First-principles data

tetragonal Ca₆AgIn₂ (space group P4₂/mnm) / r2SCAN / imaginary part of the dielectric constant due to interband transitions at 3 eV: 3.2 / imaginary part of the dielectric constant due to interband transitions at 5 eV: 3.7